First-principles data

We ran r²SCAN on Rb2NiAs2 [Cmcm] and found that its modulus of elasticity in shear is 12 GPa and its Young's modulus is 30 GPa.